Calculations on BaSrSn2Se4 (P2/m) with r2SCAN and r2SCAN+rVV10 (remark: has imaginary modes) yield a high-frequency dielectric constant ε_∞ of 8.42, a n of 2.90, a Δn of 0.254, a below-gap reflectance of 0.238, an electronic part of the polarisability (α_el) of 41.3 Å³ per formula unit and a highest polar longitudinal optical phonon frequency of 183 1/cm.
Calculations on BaAg2F4 (I41/a) with r²SCAN (remark: has imaginary modes) yield a high-frequency dielectric constant ε_∞ of 2.91, a n of 1.71, a Δn of 0.024, a below-gap reflectance of 0.068, an electronic part of the polarisability (α_el) of 11.4 Å³ per formula unit and a highest polar longitudinal optical phonon frequency of 376 1/cm.